Calculated properties

With r²SCAN, we obtain for triclinic LuWO₄Cl (P-1, triclinic) an elastic constant C45 of 6.8 GPa, an elastic constant C46 of 2.6 GPa and an elastic constant C56 of -9.0 GPa.